Calculated properties

| formula | space group | functional | calculated k-mesh bandgap (can be wider than the actual bandgap, values under 0.1 eV given as 0) [eV] |
|---|---|---|---|
| Co₃Mn₈O₁₆Zn | P-4m2 | r2SCAN | 0.00 |